Computed values

Task: estimate the r2SCAN+U result for Ca3Ni3PdO8 (R-3m) (at 300 K).
Answer: median mean free path of heat-carrying phonons 55 nm, median group velocity of heat-carrying phonons 3.6 km s⁻¹ and median phonon lifetime (heat-carrying modes) 15 ps

Q: What does r2SCAN+rVV10 with HSE06 band edges give for a Hf$_{3}$Ge$_{2}$(110) [P4/mbm] contact to ZrS$_{2}$(0001) [P$\bar{3}$m1] (remark: this method failed a lab check: a barrier's change between two metals on one substrate)?
A: The electron Schottky barrier is 0.18 eV and the hole Schottky barrier is 1.49 eV.

Q: What does r2SCAN+U+rVV10 give for MnCa$_{3}$Cl$_{8}$ (R$\bar{3}$m, no. 166)?
A: The mean Bader atomic volume of calcium is 13.1 Å3, the mean Bader atomic volume of manganese is 11.7 Å3 and the mean Bader atomic volume of chlorine is 32.6 Å3.

Q: What does r2SCAN+rVV10 give for Al2BiAs (I-42d)?
A: The energy above the ground-state hull is 44 meV/atom, the E$_{coh}$ is 3.53 eV/atom, the D$_{calc}$ is 5.23 g cm⁻³ and the ΔH$_{f}$ (incl. SOC) is -0.240 eV/atom.

Q: What does r2SCAN+U give for triclinic Bi2FeO6Ti (#1) (at 300 kelvin)?
A: The phonon thermal conductivity is 2.2 W m-1 K-1, the isotopically pure lattice thermal conductivity is 2.2 W m-1 K-1, the lattice thermal conductivity at a grain size of 100 nm is 1.8 W m-1 K-1, the lattice contribution to the thermal diffusivity is 0.83 mm²/s, the isochoric heat capacity per unit volume is 2.64 MJ/(m³ K) and the heat-capacity-weighted anharmonic linewidth (% of frequency) is 5.9.

Task: estimate the r²SCAN result for Zn$_{2}$Ag$_{4}$Mg$_{2}$Ba$_{3}$ (P$\bar{3}$m1, no. 164).
Answer: V/N 29.3 Å^3/atom

Task: estimate the r2SCAN with HSE06 band edges result for the As$_\text{i}$ defect in anatase TiO$_{2}$ (remark: further charges may be stable).
Answer: transition level ε(+3/+5) measured from the VBM 2.90 eV

Q: What does r2SCAN+rVV10 give for a-Ag$_{0.05}$Sb$_{0.45}$Se$_{0.5}$ (remark: a learned potential made the glass; this method failed its lab check; its conductivities tend to be low)?
A: The κ$_{AF}$ at 300 K is 0.169 W m-1 K-1 and the thermal diffusivity α at 300 K is 0.127 mm²/s.

Task: estimate the r2SCAN+rVV10 result for Sr2ScO3Br (P4/nmm).
Answer: bulk modulus B 64 GPa

Task: estimate the r²SCAN result for Sc$_{2}$CaO$_{4}$ (Cmcm, no. 63) (at T = 300 K).
Answer: frequency ω at which the normalized cumulative κ$_{L}$ reaches 50% 109 1/cm and frequency ω at which the normalized cumulative κ$_{L}$ reaches 90% 281 1/cm

Task: estimate the r2SCAN+U result for TaNiBa$_{2}$O$_{6}$ (Fm$\bar{3}$m, no. 225).
Answer: interband part of Im ε(ω) at a photon energy of 3 eV 0.34 and interband part of Im ε(ω) at a photon energy of 5 eV 0.78

Task: estimate the r2SCAN with spin–orbit coupling result for defect chalcopyrite Ga$_{2}$ZnSe$_{4}$ (I$\bar{4}$, no. 82).
Answer: spin-orbit splitting energy Δ$_{0}$ of the valence band 0.38 eV, spin-splitting energy ΔE (VB) 0.00 meV and spin-orbit-induced spin splitting in the conduction band 0.00 meV